amorphous Ge11Se66Te23
functional: r2SCAN+rVV10
remark: a learned potential made the glass; this method failed its lab check; its conductivities tend to be low
kAF (T = 300 K): 0.127 W m⁻¹ K⁻¹
thermal diffusivity α at 300 K: 0.103 mm²/s

Ba4Mg(CN2)4F2 (P21/c), electrons
functional: HSE06 + spin-orbit coupling
peak thermoelectric power factor per relaxation time at 300 K: 7.3 ×10¹⁰ W/(m K² s)
peak thermoelectric power factor per relaxation time at 600 K: 12 ×10¹⁰ W/(m K² s)
peak thermoelectric power factor per relaxation time at 900 K: 14 ×10¹⁰ W/(m K² s)